{"compound": "SrO", "space_group": "Pa-3", "method": "DFT (r2SCAN)", "E_form [eV atom⁻¹]": -2.69, "observed": "SrO (Fm-3m): formation enthalpy -589.1 kJ/mol, or -3.053 eV/atom (298 K)"}
{"compound": "V₈Mn₂Co", "space_group": "C2/m", "method": "DFT (r2SCAN)", "nearest-neighbour V–Mn distance [angstrom]": 2.47, "distance between nearest vanadium atoms [angstrom]": 2.49, "nearest-neighbour V–Co distance [angstrom]": 2.50}
{"compound": "HgGeF₆", "space_group": "R3̄", "method": "vdW-DF2", "lowest zone-center optical phonon frequency (negative if imaginary) [1/cm]": 95.81}
{"compound": "Mg₃NiV₄P₁₆O₄₈", "space_group": "P2", "method": "r2SCAN+U", "bulk modulus B [GPa]": 69}
{"compound": "alpha-Al₂O₃", "space_group": "R3̄c", "system": "Ca_Al-Ga_Al associate", "method": "hybrid DFT (HSE06)", "(2+/+) CTL above the VBM [eV]": 0.32, "(2+/+) CTL below the CBM [eV]": 7.79, "(+/0) CTL above the VBM [eV]": 0.62, "(+/0) CTL below the CBM [eV]": 7.48, "(0/−) CTL above the VBM [eV]": 1.04, "(0/−) CTL below the CBM [eV]": 7.07}
{"compound": "ZnBeTe₂", "space_group": "Pmn2₁", "system": "electrons", "method": "r2SCAN + SOC", "600 K Seebeck coefficient when doped to 1e+18 carriers per cubic centimeter [μV/K]": -577, "600 K Seebeck coefficient when doped to 1e+19 carriers per cubic centimeter [μV/K]": -382, "600 K Seebeck coefficient when doped to 1e+20 carriers per cubic centimeter [μV/K]": -210, "600 K Seebeck coefficient when doped to 1e+21 carriers per cubic centimeter [μV/K]": -102}
{"compound": "Ca3Ni3Ge", "space_group": "Cmcm", "method": "DFT (r2SCAN)", "volume [Å^3/atom]": 19.6}
{"compound": "FeRu₃Ga₂", "space_group": "P4/mmm", "method": "DFT (r2SCAN)", "theoretical E_gap [eV]": 0.00}
{"compound": "TiPH", "space_group": "P6̄m2", "method": "DFT (r2SCAN)", "DOS at the Fermi level [per eV per atom]": 0.042}
{"compound": "C₂₄H₂₁F₂NO₃", "space_group": "P1", "method": "r2SCAN+rVV10", "Pugh's ductility index (B/G)": 2.14, "longitudinal acoustic velocity [km s⁻¹]": 3.92, "shear wave velocity [km s⁻¹]": 2.10, "average sound velocity [km s⁻¹]": 2.35, "Debye temperature (Θ_D) [K]": 335, "κ_min [W m⁻¹ K⁻¹]": 1.0}
{"compound": "FeSn2O2Cl2", "space_group": "C2/m", "method": "r2SCAN+U+rVV10", "in-plane electron mass [m0]": 0.35, "DOS effective mass m_d* of the conduction band [m0]": 0.97, "conduction-band effective DOS at room temperature [cm⁻³]": 2.4e+19, "energy difference from the first conduction band to the next with the same spin [eV]": 0.61, "hole effective mass [m0]": 2.4, "hole effective mass parallel to the layers [m0]": 2.7}
{"compound": "CdBeTe2", "space_group": "Pna21", "method": "HSE06+D3", "theoretical lowest direct bandgap [eV]": 2.67, "bandgap calculated with spin–orbit coupling (SOC) [eV]": 2.37, "calculated density [g cm⁻³]": 5.88, "ΔE vs. competing phases [meV atom⁻¹]": 19}
{"compound": "Sc₅Ir₂Sn₄", "space_group": "Pbam", "method": "DFT (r2SCAN)", "average QTAIM atomic volume of Sc [Å³]": 11.8, "average QTAIM atomic volume of Ir [Å³]": 25.9, "average QTAIM atomic volume of Sn [Å³]": 28.7}
{"compound": "(111)-oriented ThCu₄Cd surface", "space_group": "F4̄3m", "method": "DFT (r2SCAN)", "surface formation energy [J/m2]": 1.54}
{"compound": "MgRh₂Sn₂", "space_group": "P4/mbm", "method": "DFT (r2SCAN)", "mean interband ε″ (800–2500 nm)": 29}
{"compound": "NbMn₄P₂", "space_group": "P4₂/mnm", "method": "DFT (r2SCAN)", "net spin moment [μ_B/atom]": 0.00}